According to r2SCAN meta-GGA, CuNi2Zn (Cm, no. 8) has a R at λ = 450 nm of 54 %, a R at λ = 550 nm of 58 %, a R at λ = 633 nm of 61 % and a R at λ = 650 nm of 61 %. At the HSEsol level, AgCd2Sc (Fm-3m, no. 225) shows a softest optical mode frequency at q = 0 (negative if unstable) of 111.1 cm⁻¹. At the r²SCAN, for the best-conducting or the mean polarisation level, Ru3Si7 (Im-3m, no. 229) (remark: above a zero of ε1 at 1.91 eV that is too damped to count) shows a ħω_p of the lowest plasmon (most conductive polarisation or polarisation average) of 21.04 eV. According to HSE06 hybrid DFT, indium vanadate (I41/amd, no. 141) has a calculated E_g^dir of 4.16 eV. According to r2SCAN meta-GGA, SrCO3 (P21/m) has an energy above the convex hull of 18 meV atom⁻¹, an E_coh of 6.03 eV per atom and a crystallographic density D_x of 3.68 g/cm3. In the lab, SrCO3 (Pnma) shows a density of 3.7 g/cm³ (288 to 298 K). At the r2SCAN meta-GGA level, Ag2Mg4Zn (R-3m, no. 166) shows a number of electrons in occupied 4d states per Ag atom of 9.9, a centroid of the occupied Ag 4d PDOS (E_F = 0) of -5.56 eV, a number of electrons in occupied 3d states per Zn atom of 10 and a centroid of the occupied Zn 3d PDOS (E_F = 0) of -7.70 eV. At the r²SCAN+rVV10 level, GaMoNbO7 (P3m1, no. 156) shows a ΔE_f of -2.20 eV per atom. According to r²SCAN+U, F5FeMg (P21/c, no. 14) has a stiffness coefficient c44 of 34.9 GPa, a stiffness coefficient c55 of 31.2 GPa, a stiffness coefficient c66 of 80.1 GPa, a stiffness coefficient c15 of -2.2 GPa, a stiffness coefficient c25 of 4.0 GPa and a stiffness coefficient c35 of -14.1 GPa. According to r²SCAN+rVV10, Ba3Br4F4Pb (P4mm, no. 99) has an electric field gradient V_zz at Pb of 3.54 ×10²¹ V/m² and a η of the EFG at Pb of 0.00. At the r2SCAN meta-GGA level, BaY2Ge3O10 (P21/m) (at 300 K) shows a lattice thermal conductivity along the a axis within a single 100 nm grain of 2.5 W m⁻¹ K⁻¹, a lattice thermal conductivity along the b axis within a single 100 nm grain of 2.0 W m⁻¹ K⁻¹ and a κ_L ∥ c (within one 100 nm grain) of 2.4 W m⁻¹ K⁻¹. According to r²SCANh, Al15As15S16Si2Zn16 (R3m, no. 160) has a ΔE_f of -0.79 eV per atom. According to r²SCAN+rVV10, the (011) surface plane of C5H6O6U (P21/c, no. 14) (O-terminated, with half a layer of O and H beneath) has a surface energy σ of 0.50 J/m2. At the r2SCAN meta-GGA level, Au5CaGe2 (Immm, no. 71) shows a colour parameter L* of 81, a CIE 1976 a* coordinate of -1, a b* value of 10 and a chroma in the CIE L*a*b* colour space of 11. According to r²SCAN+rVV10, AlSr (P63/mmc, no. 194) has an interband part of Im ε(ω) at a photon energy of 0.5 eV of 48, an interband part of Im ε(ω) at a photon energy of 0.75 eV of 25, an interband part of Im ε(ω) at a photon energy of 1 eV of 19, an interband part of Im ε(ω) at a photon energy of 1.25 eV of 11, an interband part of Im ε(ω) at a photon energy of 1.5 eV of 16 and an interband part of Im ε(ω) at a photon energy of 2 eV of 15. At the r²SCAN+rVV10 level, the (010) surface plane of Al(OH)2I·2H2O (C2/c, no. 15) (terminated by 2 H, with 2 O beneath) shows an outward displacement of the outermost H atoms relative to the slab centre of -0.26 angstrom. At the r²SCANh level, GeSi3Sn2 (I-4m2, no. 119) ((001) in-plane biaxial strain of +1%) shows a calculated min. direct gap of 0.774 eV. According to r²SCAN+rVV10 with HSE06 band edges, Rb2S(110) covered by CaF2(110) has a valence band step from Rb2S to CaF2 of -4.68 eV and a conduction band step from Rb2S to CaF2 of 1.85 eV. According to r2SCAN meta-GGA, the (100) surface of CaCu3Ti4O12 (Im-3) (remark: may be polar) has a surface energy σ of 1.26 J/m2. At the r2SCAN meta-GGA level, BaIO6Tl (P-31c, no. 163) shows an average Tl Bader charge of 1.68 e, an average Ba Bader charge of 1.72 e, an average I Bader charge of 3.60 e and an average O Bader charge of -1.17 e. According to r²SCAN+rVV10, CeSe6Tl2U2 (C2/m, no. 12) has an average Tl Bader charge of 0.58 e, an average Ce Bader charge of 1.79 e, an average U Bader charge of 1.91 e and an average Se Bader charge of -1.13 e. According to SevenNet-l3i5+D3(BJ) (machine-learned potential), COSe (R3m, no. 160) ((10-10) in-plane biaxial strain of +3%) has a softest optical mode frequency at q = 0 (negative if unstable) of 39.88 cm⁻¹. According to r2SCAN meta-GGA, Co2GaIr2Mn2Si (P-4m2, no. 115) has a Co-site μ_spin magnitude (incl. SOC) of 1.35 μB and a net μ_spin (SOC) of 9.14 μB per formula unit. At the r2SCAN meta-GGA level, Bi2ZnO5 (Pbca) shows a cell volume per atom of 13.9 Å3/atom. At the r²SCAN+rVV10 level, Fr2TlBr3 (C2/m) shows a cell volume per atom of 44.6 Å3/atom. At the r²SCAN+rVV10 level, C16H12AgClN2O4S (P-1, no. 2) shows a bulk modulus of 14 GPa. According to HSE06 hybrid DFT, Br4CoRb (I41/amd, no. 141) has a calculated electronic band gap of 2.25 eV. At the SevenNet-l3i5 (machine-learned potential) level, RuPt4 (I4/m) shows a C44 of 92.90 GPa, a Poisson's ratio ν_H in the Hill approximation of 0.375, a speed of sound (longitudinal, polycrystalline) of 4.293 km s⁻¹, a polycrystalline shear wave velocity of 1.922 km s⁻¹ and a θ_D from elastic constants of 260.5 K. According to r2SCAN meta-GGA, Cu3NTi3 (Fd-3m, no. 227) has a net magnetization of 0.09 μB per atom. At the r2SCAN meta-GGA level, GaNiPdPt (F-43m, no. 216) shows a DOS(E_F) (with SOC) of 0.58 per eV per atom. At the r²SCAN+rVV10 level, Ca3GeTe4 (Pmn21, no. 31) shows a bulk modulus of 39 GPa. At the r2SCAN meta-GGA level, the (100) surface plane of Ga3IrRh2 (P4/mmm, no. 123) (terminated by half a layer of Ga, with Rh2Ir beneath) shows a mean in-plane tensile surface stress of 2.3 N/m. According to r²SCAN+rVV10, In3Te4 (C2/m, no. 12) has a real permittivity ε′ at 633 nm of 7.1 and an imaginary part of the dielectric function at 633 nm of 12.